Calculated properties

| Crystal | Method | Calculated first layer's gap [eV] | Calculated second layer's gap [eV] |
|---|---|---|---|
| AlGaN (Al content 25%)/InAlN (In content 18.75%) interface on ZnO(0001) | HSE06 + spin-orbit coupling | 3.445 | 3.665 |